Simulation summary

compound, space group, theory, remark, result
Ta₂Nb₂CN₂, "Imm2, orthorhombic", HSE03, -, conventional cell volume (14 atoms) 166.9 Å³; volume per atom 11.92 Å³
CaLaPd, I4mm, rMS-RPBEl, -, cell volume (Z = 2) 183.7 Å³
ReRa₂F₈, "C2/m, monoclinic", DFT-r2SCAN, -, unit cell volume (Z = 2) 431.0 Å³
Mg3MnFe2Pt6, Cmmm, r2SCAN+rVV10, not the ground state, unit cell volume (Z = 2) 355.6 Å³
NiCoY₂Se₆, "R-3, rhombohedral", DFT-r2SCAN, -, volume of the unit cell (hexagonal axes) 599.8 Å³; number of atoms in the cell 30; volume per atom 19.99 Å³
Al₃Pd₆Nb₂Ta, "Cmmm, orthorhombic", DFT-r2SCAN, -, volume of the conventional unit cell 362.0 Å³; number of formula units Z 2
VNbCP, R3m, MACE-MPA-0 (machine-learned potential), -, volume of the conventional unit cell (hexagonal axes) 151.4 Å³; number of formula units Z 3
SnGe, "P6₃/mmc, hexagonal", revTPSS, doubtful: it relaxed to a cell whose proportions differ from the given one's by over 8%, volume of the unit cell 93.35 Å³; number of formula units Z 2
MnNi, R-3m, DFT-PBEsol, doubtful, "cell volume (hexagonal axes, 6 atoms) 62.15 Å³; volume per atom 10.36 Å³"
KCoMnF7, P-1, r2SCAN+U, -, unit cell volume 269.4 Å³; number of atoms in the cell 20; volume per atom 13.47 Å³
LaBi4AgS8, R3m, DFT-HSE06, -, "cell volume (hexagonal axes, 42 atoms) 1219 Å³"
SnCaS₂, "R-3m, rhombohedral", DFT-r2SCAN, -, unit cell volume (hexagonal axes) 291.7 Å³; number of formula units Z 3
RhNb₅, "P2/m, monoclinic", SevenNet-l3i5 (machine-learned potential), -, unit cell volume (Z = 1) 106.3 Å³; volume per atom 17.72 Å³
AuCuAg₂Cs₄Te₄, "Imm2, orthorhombic", DFT-HSE06, -, conventional cell volume 888.2 Å³; number of atoms in the cell 24
TiHfSe₄, "P2/m, monoclinic", HSE06+D3(BJ), -, cell volume 132.1 Å³; number of formula units Z 1
SnGeC₄, "P3m1, trigonal", DFT-PBEsol, -, unit cell volume 129.9 Å³; number of formula units Z 2
SrZrAs2, R-3m, DFT-PBE, -, "conventional cell volume (hexagonal axes, 12 atoms) 304.2 Å³; volume per atom 25.35 Å³"
Al₂Li₃PdZr₂, "P3m1, trigonal", HSEsol, -, conventional cell volume (Z = 1) 131.3 Å³; volume per atom 16.42 Å³
BeAl2SiAs4, I-42m, DFT-PBEsol, -, cell volume V (Z = 2) 332.7 Å³
Al₅As₄Sb, "I-4m2, tetragonal", DFT-PBEsol, -, volume of the conventional unit cell 480.5 Å³; number of formula units Z 2
Co₃Ti, "I4/mmm, tetragonal", DFT-PBEsol, -, cell volume (Z = 2) 90.10 Å³; volume per atom 11.26 Å³
NiCs₂Cl₅, "I4mm, tetragonal", DFT-HSE06, -, cell volume V 554.1 Å³; number of atoms in the cell 16
cesium carbonate, "P2₁/c, monoclinic", DFT-PBE, -, unit-cell volume (Z = 4) 547.0 Å³; volume per atom 22.79 Å³
Si₃Ge, "P-4m2, tetragonal", MACE-MPA-0 (machine-learned potential), -, conventional cell volume 84.27 Å³; number of atoms in the cell 4